crystal & symmetry & theory & result \\
\hline
As3 Rh4 Sr2 Zn1 & P$\bar{4}$m2 & DFT-r2SCAN & convex hull distance ΔE$_{hull}$ 30 meV atom⁻¹; crystal binding energy relative to isolated atoms 4.35 eV/atom; DOS(E$_{F}$) 0.53 per eV per atom; Sommerfeld constant without mass enhancement 12.6 mJ/(mol K²); theoretical density 7.89 g cm⁻³ \\
Fe3 N1 Ta3 & Fd$\bar{3}$m & DFT-r2SCAN & convex hull distance ΔE$_{hull}$ 0.0 meV atom⁻¹; crystal binding energy relative to isolated atoms 6.60 eV/atom; DOS(E$_{F}$) 0.41 per eV per atom; Sommerfeld constant without mass enhancement 6.79 mJ/(mol K²); theoretical density 13.03 g cm⁻³; spin-orbit-corrected formation energy per atom -0.508 eV/atom \\
Hf1 Pt1 Rh2 & P4/mmm & PBEsol+DMFT & Sommerfeld constant 6.280 mJ/(mol K²) \\
Au1 In1 N2 Ti4 & P$\bar{6}$m2 & DFT-r2SCAN & convex hull distance ΔE$_{hull}$ 18 meV atom⁻¹; crystal binding energy relative to isolated atoms 5.48 eV/atom; DOS(E$_{F}$) 0.55 per eV per atom; Sommerfeld constant without mass enhancement 10.32 mJ/(mol K²); theoretical density 7.97 g cm⁻³; spin-orbit-corrected formation energy per atom -1.226 eV/atom \\
Ag6 Hf1 Mg3 Ti2 & Cmmm & PBEsol+DMFT & Sommerfeld constant 38.71 mJ/(mol K²) \\
Lu2 S3 & R$\bar{3}$c & DFT-r2SCAN & S$_{vib}$(50 K) 20.0 J/(mol K); S$_{vib}$(100 K) 57.5 J/(mol K); S$_{vib}$(200 K) 120.5 J/(mol K); S$_{vib}$(298 K) 165.0 J/(mol K); S$_{vib}$(600 K) 248.5 J/(mol K); S$_{vib}$(1000 K) 311.5 J/(mol K) \\
La2Cu2Si3 & Cmcm & DFT-r2SCAN & convex hull distance ΔE$_{hull}$ 86 meV atom⁻¹; crystal binding energy relative to isolated atoms 4.87 eV/atom; DOS(E$_{F}$) 0.18 per eV per atom; Sommerfeld constant without mass enhancement 2.94 mJ/(mol K²); theoretical density 5.93 g cm⁻³ \\
P1 Pa4 S1 Se2 & P2/m & DFT-r2SCAN & convex hull distance ΔE$_{hull}$ 2 meV atom⁻¹; crystal binding energy relative to isolated atoms 6.10 eV/atom; DOS(E$_{F}$) 1.65 per eV per atom; Sommerfeld constant without mass enhancement 31.04 mJ/(mol K²); theoretical density 10.46 g cm⁻³; spin-orbit-corrected formation energy per atom -1.513 eV/atom \\